Simulation summary

[r²SCAN+rVV10] AlAs3S5Cl4 in P21/m: electron effective mass = 3.20 mₑ
[r2SCAN] Pb2Cu(PO4)2 in C2/m, monoclinic: electron effective mass = 11.00 mₑ
[rVV10] CAl4Br6O in R3m, rhombohedral, in the CAl4Cl6O lattice: electron effective mass = 0.95 mₑ
[r²SCAN+D3(BJ)] Na2Ga2SSe3 in C2: electron effective mass = 0.26 mₑ
[r2SCAN] LiAgSr2Te2F2 in P-4m2, tetragonal: electron effective mass = 0.27 mₑ
[LDA] ordered Na3InAs1.5P0.5 in Cm, monoclinic: electron effective mass = 0.07 mₑ
[r²SCAN+D3(BJ)] In5GaTeSe5 in Cm, sheet, 2 layers: electron effective mass = 0.17 mₑ
[PBEsol] Cd5HgTe6 in P31m, trigonal: electron effective mass = 0.04 mₑ
[r2SCAN] ZnNbF6 in P312, trigonal: electron effective mass = 49.00 mₑ
[TASK] Ga2Al2BP5 in R3m: electron effective mass = 0.21 mₑ
[r2SCAN] BaCaTaN3 in Cmcm, orthorhombic: electron effective mass = 0.54 mₑ
[r²SCAN+U] BaMn(SO4)2 in C2/m, monoclinic: electron effective mass = 0.61 mₑ